First-principles data

Crystal; Space group; System; Method; Result
monoclinic PdCoO₄; P2/m; double counting: fixed, kelvin: 600; PBEsol+DMFT at 600 K with a fixed double counting, paramagnetic; "DMFT bandgap E_g in the PM phase 0.0 eV; DMFT mass enhancement 3.6; electronic specific heat coefficient γ per formula unit from dynamical mean-field theory 53.2 mJ/(mol K²); largest screened local moment along one axis from paramagnetic DMFT 0.8 Bohr magnetons; maximum DMFT instantaneous local moment √⟨m_z²⟩ 1.54 Bohr magnetons"
TiV2H; P4/nmm; double counting: fixed, kelvin: 600; PBEsol+DMFT at 600 K with a fixed double counting, paramagnetic; "DMFT bandgap E_g in the PM phase 0.0 eV; DMFT mass enhancement 1.3; electronic specific heat coefficient γ per formula unit from dynamical mean-field theory 15.0 mJ/(mol K²); largest screened local moment along one axis from paramagnetic DMFT 0.4 Bohr magnetons; maximum DMFT instantaneous local moment √⟨m_z²⟩ 1.96 Bohr magnetons"
tetragonal TcLaKO₄; P4/nmm; double counting: following, kelvin: 600; PBEsol+DMFT at 600 K with no U on the anions, paramagnetic; "DMFT bandgap E_g in the PM phase 0.0 eV; largest screened local moment along one axis from paramagnetic DMFT 2.1 Bohr magnetons; maximum DMFT instantaneous local moment √⟨m_z²⟩ 2.49 Bohr magnetons"
cubic Ti₃MnN₄; Pm3̄m; double counting: following, kelvin: 600; PBEsol+DMFT at 600 K, paramagnetic; "DMFT bandgap E_g in the PM phase 0.0 eV; largest screened local moment along one axis from paramagnetic DMFT 3.8 Bohr magnetons; maximum DMFT instantaneous local moment √⟨m_z²⟩ 3.95 Bohr magnetons"
LaCo3; R-3m; double counting: fixed, kelvin: 600; PBEsol+DMFT at 600 K with a fixed double counting, paramagnetic; "DMFT bandgap E_g in the PM phase 0.0 eV; DMFT mass enhancement 2.3; electronic specific heat coefficient γ per formula unit from dynamical mean-field theory 72.3 mJ/(mol K²); largest screened local moment along one axis from paramagnetic DMFT 0.8 Bohr magnetons; maximum DMFT instantaneous local moment √⟨m_z²⟩ 1.62 Bohr magnetons"
inverse spinel Fe₂CuO₄; Imma; double counting: following, kelvin: 600; PBEsol+DMFT at 600 K, paramagnetic; "DMFT bandgap E_g in the PM phase 3.0 eV; largest screened local moment along one axis from paramagnetic DMFT 4.7 Bohr magnetons; maximum DMFT instantaneous local moment √⟨m_z²⟩ 4.74 Bohr magnetons"
Ni4MnO5; R-3m; double counting: following, kelvin: 600; PBEsol+DMFT at 600 K, paramagnetic; "DMFT bandgap E_g in the PM phase 4.0 eV; largest screened local moment along one axis from paramagnetic DMFT 4.8 Bohr magnetons; maximum DMFT instantaneous local moment √⟨m_z²⟩ 4.83 Bohr magnetons"
tetragonal NiNaSe; P4/nmm; double counting: fixed, kelvin: 600; PBEsol+DMFT at 600 K with a fixed double counting, paramagnetic; "DMFT bandgap E_g in the PM phase 0.8 eV; largest screened local moment along one axis from paramagnetic DMFT 0.9 Bohr magnetons; maximum DMFT instantaneous local moment √⟨m_z²⟩ 1.03 Bohr magnetons"
rutile FeF₂; -; double counting: following, kelvin: 600; PBEsol+DMFT at 600 K, paramagnetic; "DMFT bandgap E_g in the PM phase 4.9 eV; largest screened local moment along one axis from paramagnetic DMFT 3.9 Bohr magnetons; maximum DMFT instantaneous local moment √⟨m_z²⟩ 3.93 Bohr magnetons"
GaRuO4; I41md; double counting: following, kelvin: 600; PBEsol+DMFT at 600 K, paramagnetic; "DMFT bandgap E_g in the PM phase 0.3 eV; largest screened local moment along one axis from paramagnetic DMFT 2.3 Bohr magnetons; maximum DMFT instantaneous local moment √⟨m_z²⟩ 2.60 Bohr magnetons"
rhombohedral Mn₂Cs₃O₈; R3̄m; double counting: following, kelvin: 600; PBEsol+DMFT at 600 K, paramagnetic; "DMFT bandgap E_g in the PM phase 0.0 eV; DMFT mass enhancement 1.4; electronic specific heat coefficient γ per formula unit from dynamical mean-field theory 54.3 mJ/(mol K²); largest screened local moment along one axis from paramagnetic DMFT 0.5 Bohr magnetons; maximum DMFT instantaneous local moment √⟨m_z²⟩ 1.81 Bohr magnetons"
tetragonal GaFeCr₄Si₂; I4/mcm; double counting: fixed, kelvin: 600; PBEsol+DMFT at 600 K with a fixed double counting, paramagnetic; "DMFT bandgap E_g in the PM phase 0.0 eV; DMFT mass enhancement 2.4; electronic specific heat coefficient γ per formula unit from dynamical mean-field theory 105.3 mJ/(mol K²); largest screened local moment along one axis from paramagnetic DMFT 1.3 Bohr magnetons; maximum DMFT instantaneous local moment √⟨m_z²⟩ 2.26 Bohr magnetons"
tetragonal Ni₄VAs₂; P4₂/mnm; double counting: fixed, kelvin: 600; PBEsol+DMFT at 600 K with a fixed double counting, paramagnetic; "DMFT bandgap E_g in the PM phase 0.0 eV; DMFT mass enhancement 2.5; electronic specific heat coefficient γ per formula unit from dynamical mean-field theory 37.4 mJ/(mol K²); largest screened local moment along one axis from paramagnetic DMFT 2.0 Bohr magnetons; maximum DMFT instantaneous local moment √⟨m_z²⟩ 2.66 Bohr magnetons"
sederholmite (NiSe); -; double counting: fixed, kelvin: 600; PBEsol+DMFT at 600 K with a fixed double counting, paramagnetic; "DMFT bandgap E_g in the PM phase 0.0 eV; DMFT mass enhancement 1.5; electronic specific heat coefficient γ per formula unit from dynamical mean-field theory 5.0 mJ/(mol K²); largest screened local moment along one axis from paramagnetic DMFT 0.2 Bohr magnetons; maximum DMFT instantaneous local moment √⟨m_z²⟩ 1.07 Bohr magnetons"
triclinic VNiO₃; P1̄; j: 0.2, double counting: following, kelvin: 600; PBEsol+DMFT at 600 K with J = 0.2 eV, paramagnetic; "DMFT bandgap E_g in the PM phase 0.0 eV; largest screened local moment along one axis from paramagnetic DMFT 1.6 Bohr magnetons; maximum DMFT instantaneous local moment √⟨m_z²⟩ 1.75 Bohr magnetons"
orthorhombic FeRb₂O₃; Cmcm; double counting: following, kelvin: 600; PBEsol+DMFT at 600 K, paramagnetic; "DMFT bandgap E_g in the PM phase 0.4 eV; largest screened local moment along one axis from paramagnetic DMFT 3.7 Bohr magnetons; maximum DMFT instantaneous local moment √⟨m_z²⟩ 3.87 Bohr magnetons"